DFT results

In4NP2Sb (P3m1) / DFT-HSE06 / unit cell volume: 199.9 Å³ / number of formula units Z: 1
Gd2CoMnO6 (P21/c) / PBE+U / cell volume V (20 atoms): 231.4 Å³
MoSi6PSe8S8 (P1) / r2SCAN+rVV10 / unit cell volume (Z = 1): 586.8 Å³
pyrite-type platinum diantimonide (Pa-3) / MACE-MPA-0 (machine-learned potential) / cell volume: 281.4 Å³ / number of formula units Z: 4
Cs2Na2Cd2Te3Se (C2) / PET-OMAD-S (machine-learned potential) / volume of the unit cell (20 atoms): 674.5 Å³
Ba2ScNbO6 (P4/mmm) / DFT-r2SCAN / unit cell volume: 140.7 Å³ / number of formula units Z: 1
Hf2PtS4Se2 (C2/m) / HSE06+D3(BJ) / volume of the conventional unit cell (18 atoms): 377.5 Å³ / volume per atom: 20.97 Å³
Ta2O5 (tantalum pentoxide) (Cmmm) / MACE-MPA-0 (machine-learned potential) / conventional cell volume (Z = 2): 198.8 Å³
CdIn2O4 (cadmium indate) (P-42m) / DFT-PBEsol / unit cell volume (Z = 1): 121.1 Å³
Ge2Si (Pmn2_1) / MACE-MPA-0 (machine-learned potential) / cell volume V (Z = 4): 266.7 Å³
Sr3SSe2 (Immm) / HISS / unit-cell volume (Z = 2): 354.3 Å³
AsNTeO7 (C2) / r2SCAN+D4 / cell volume V: 262.2 Å³ / number of atoms in the cell: 20
NaPd4P2 (Cmmm) / r2SCAN+rVV10 / unit cell volume (14 atoms): 217.0 Å³
Na2TiTeO6 (R3) / DFT-PBE / volume of the conventional unit cell (hexagonal axes, Z = 3): 388.2 Å³
Al2PSb (R3m) / DFT-PBEsol / unit cell volume (hexagonal axes): 591.5 Å³ / number of formula units Z: 6 / volume per atom: 24.64 Å³
Ti2Co (I4/mmm) / PET-OMat-S (machine-learned potential) / unit cell volume: 85.68 Å³ / number of formula units Z: 2